DFT results

## zinc-blende InSb (F-43m)
PBE0 results
bulk modulus: 45 GPa
experiment: bulk modulus 46.6 GPa (293 K)

## amorphous Al0.65Si0.35O1.218N0.305
r²SCAN with HSE06's shift results
remark: a learned potential made the glass
calculated Tauc gap: 5.592 eV
refractive index at 633 nm: 1.723

## Ba2Sr(PO4)2 (R-3m)
r²SCAN+SOC results
r2SCAN gap with the coupling: 6.11 eV

## TiV2Fe3 (P4/mmm, no. 123)
r2SCAN meta-GGA results
log moment slope with log volume: 2.34
hydrostatic bulk modulus: 116 GPa

## amorphous Si0.94Zr0.06O1.405N0.396
r²SCAN with HSE06's shift results
remark: a learned potential made the glass
calculated Tauc gap: 4.708 eV
refractive index at 633 nm: 1.619

## ZrNbAl6 (P4/mmm, no. 123), boron interstitial (B_i)
r2SCAN meta-GGA results
binding energy of one added B atom: -0.76 eV
volume that one added B atom takes up: 0.4 Å³
change of the cell's net moment with one B atom added: 0.00 μB

## cubic CdS(110) on pyrochlore Gd2Ti2O7(110)
r²SCAN+rVV10 results
work of separation: 0.487 J/m²
shortest distance across: 2.19 Å
interface dipole: 0.807 eV

## beta-ZrNBr, nitrogen interstitial (N_i)
HSE06 hybrid DFT results
transition level above valence band (+1/-1): 1.02 eV
transition level below conduction band (+1/-1): 1.34 eV
transition level above valence band (-1/-3): 2.18 eV
transition level below conduction band (-1/-3): 0.18 eV

## Mo2N (Pmmn, no. 59), (100) surface plane, 4.3 Å thin film
DFT (PBEsol) results
work function: 4.06 eV
experiment: Mo2N (phase not stated): work function 5.33 eV

## Li5AlS4 (P21/m)
r2SCAN meta-GGA results
mean on site force constant (Li): 41 N/m
mean on site force constant (Al): 220 N/m
mean on site force constant (S): 118 N/m

## Ba5Sn3 (I4/mcm, no. 140), n-type carriers
HSE06+SOC results
Seebeck coefficient at 300 K (doping 1e+18 per cm³): 46 μV/K
Seebeck coefficient at 300 K (doping 1e+19 per cm³): 42 μV/K
Seebeck coefficient at 300 K (doping 1e+20 per cm³): -18 μV/K
Seebeck coefficient at 300 K (doping 1e+21 per cm³): -33 μV/K

## NiVSe4 (P2/m, no. 10)
r²SCAN+rVV10 results
net moment: 0.23 μB/atom